Computed values

Calculations on FeN4 [P-1] (-1% biaxial strain in the (001) plane) with PET-OMat-S (machine-learned potential) yield a lowest ω_opt(Γ) (< 0 if imaginary) of 351.7 cm⁻¹.

With r2SCAN, we obtain for AgFeS2 [I-42d] a square root of the per-axis mean-square displacement (MSD) of Ag at 0 K of 0.055 Å, a square root of the per-axis mean-square displacement (MSD) of Fe at 0 K of 0.048 Å and a square root of the per-axis mean-square displacement (MSD) of S at 0 K of 0.055 Å.

With HSE06, we obtain for Pb on Bi's site in Bi(HSeO3)(SeO3) [Cc] (remark: further charges may be stable) an E(1+/1-) - E_VBM of 1.07 eV and an E_CBM - E(1+/1-) of 3.81 eV.

Calculations on LaYZnIn [F-43m, no. 216] with r2SCAN yield a real part of the dielectric constant at a wavelength of 633 nm of 0.28 and an imaginary relative permittivity (2nk) at 633 nm of 24.

With r2SCAN + SOC, we obtain for AuInS [P21/c] (remark: The undoped crystal's own electrons and holes change the coefficient by 10 μV/K or more up to 10¹⁸ per cm³ at 900 K, and the second set's often at heavier doping and lower temperature too. Those values hang on the gap, and on giving electrons and holes the same relaxation time. r2SCAN usually makes a gap too narrow. HSE06 gives these bands a gap of 1.37 eV) a Seebeck coefficient at zero doping and T = 600 K of -33 μV/K and a Seebeck coefficient at zero doping and T = 900 K of -110 μV/K.

Calculations on ScInGa2N4 [R-3m, no. 166] (biaxial ε∥ = +1.2%, (0001) plane) with r2SCAN yield a volume per atom of 11 Å3/atom.

Calculations on Ba2CuWO6 [C2, no. 5] with r2SCAN+U yield a mean Ba Bader volume of 22.4 Å^3, a mean Cu Bader volume of 9.0 Å^3, a mean W Bader volume of 8.4 Å^3 and a mean O Bader volume of 13.0 Å^3.

With r2SCAN, we obtain for LiScAgIn [F-43m, no. 216] a real part of the dielectric constant at a wavelength of 633 nm of 7.2 and an imaginary relative permittivity (2nk) at 633 nm of 20.

Calculations on MgPb2Se3 [P-3m1] (-2.4% biaxial strain in the (0001) plane) with PBEsol (remark: without LO-TO splitting) yield a highest optical phonon frequency at Γ of 238 cm⁻¹.

Calculations on a substitutional F impurity at the Te site in Sc2TeSe2 [Immm, no. 71] with r2SCAN+rVV10 with HSE06 band edges yield an E(1+/0) - E_VBM of 1.32 eV and an E_CBM - E(1+/0) of 0.02 eV.

With r2SCAN, we obtain for a random substitutional alloy of Nb2Al0.75Ga0.25C [P63/mmc, no. 194] a ΔEf of -0.6 eV/atom.

With r2SCAN, we obtain for Hf2Rh5Al [Pbam] a R(450 nm) of 52 %, a R(550 nm) of 52 %, a R(633 nm) of 51 % and a R(650 nm) of 50 %.

With r2SCAN+rVV10 with HSE06 band edges, we obtain for cubic PbS(100)/tetragonal ZnSnAs2(100) a valence-band edge of PbS above that of ZnSnAs2 of -0.302 eV and a conduction-band edge of PbS above that of ZnSnAs2 of -0.502 eV.

With HSE06, we obtain for a neutral In-on-Al antisite defect in InGa2AlS6 [C2/c, no. 15] (40 atoms/cell) a theoretical largest energy gap near the Fermi level of 2.324 eV and a theoretical E_LUMO − E_HOMO of 2.324 eV.

With HISS, we obtain for Ge2BiSbSe5 [Cm, no. 8] a volume per atom of 28 Å3/atom.

Calculations on the (110) surface of Na2NiCrF7 [Imma, no. 74] (top layer a half-occupied layer of F, then F and 2 F, from the bulk band edges) with r2SCAN+U yield a surface ionization energy of 7.4 eV.

With r2SCAN+rVV10, we obtain for Rb3Ce2TbS6 [C2/m, no. 12] a total magnetization excluding the 4f moments of terbium of 2 μB per formula unit and a magnetic polarization J without the 4f moments of terbium of 0.067 T.

With DD-RSH-CAM, we obtain for an O monovacancy in SrZnO2 [Pnma, no. 62] (Wyck. 4c, x/a = 0.05, y/b = 0.25, z/c = 0.74) (remark: further charges may be stable) a zero-phonon energy for hole capture at a centre of charge +1 of 3.29 eV, an E_rel (h⁺ capture at q = +1) of 1.20 eV, a ⟨ħω⟩ (h⁺ capture, initial q = +1) of 44 meV, a lower bound to the Huang-Rhys S factor for hole capture at a centre in charge state +1 of 27.0, a classical energy barrier for hole capture by multiphonon emission at charge +1 of 0.90 eV and a photoluminescence peak energy for radiative recombination of a valence-band hole with the defect in charge state +1 of 2.08 eV.

Calculations on Ti2Mo6Al [C2/m] with r2SCAN yield a real part of the dielectric constant at a wavelength of 633 nm of 0.41 and an imaginary relative permittivity (2nk) at 633 nm of 32.

Calculations on L12 MgAg3 [Pm-3m] with r2SCAN yield an interband contribution to ε2 at 3 eV of 5.7 and an interband contribution to ε2 at 5 eV of 3.4.

Calculations on rhombohedral NaBiO3(0001)/orthorhombic perovskite YScO3(110) with r2SCAN+rVV10 with HSE06 band edges yield a valence-band edge of NaBiO3 above that of YScO3 of -1.89 eV and a conduction-band edge of NaBiO3 above that of YScO3 of -5.56 eV.

With r2SCAN, we obtain for Zr3Al5 [I4/mmm, no. 139] a R(450 nm) of 53 %, a R(550 nm) of 56 %, a R(633 nm) of 58 % and a R(650 nm) of 57 %.

With optB88-vdW, we obtain for a substitutional In impurity at the Sb site in Hf6IrSb2 [P31m, no. 157] (substituted fraction x = 1/6) (remark: doubtful: it includes the strain energy of another functional's geometry) an energy of substitution of 1.1 eV.

Calculations on IrPt2Cu [Pmmm, no. 47] with optB88-vdW yield a ΔEf of 0.0 eV/atom.

Calculations on Sc4C2BiS [P-6m2, no. 187] with r2SCAN yield a density of electronic states at εF of 0.21 per eV per atom.

Calculations on the (100) surface of MgSn2O3 [Pnma, no. 62] (top layer O, then MgSn and Sn, from the bulk band edges) with HSE06 yield a surface ionization energy of 5.0 eV.

With r2SCAN, we obtain for Tl2CrO4 [C2/m] a vibrational free energy F_vib at T = 50 K of 54 meV/atom, a vibrational free energy F_vib at T = 100 K of 47 meV/atom, a vibrational free energy F_vib at T = 200 K of 23 meV/atom, a vibrational free energy F_vib at T = 298 K of -9 meV/atom, a vibrational free energy F_vib at T = 600 K of -144 meV/atom and a vibrational free energy F_vib at T = 1000 K of -380 meV/atom.

Calculations on CaNiRhGa2 [I-4m2, no. 119] with r2SCAN yield a volume per atom of 17 Å3/atom.

With r2SCAN, we obtain for CaAg4Zn2 [I4/mmm] a spectral width of the hyperbolic regime of 0.00 eV and an interband ε2 averaged over 800–2500 nm of 41.

Calculations on Na3NiH5 [Cmcm, no. 63] with r2SCAN yield a G-modulus of 22.7 GPa, an E-modulus of 55.5 GPa, a Poisson coefficient of 0.22, a density of 2.29 g/cm^3, a modulus of hydrostatic compression of 33.0 GPa and a universal anisotropic index of 0.17.

Calculations on Er2OsIr [P4/mmm] with r2SCAN yield a volume per atom of 19 Å3/atom.

With WC, we obtain for cubic Nb3Sn (-1.6% uniaxial deformation along [001]) a N(E) within ~0.2 eV of EF of 1.328 states/eV per atom.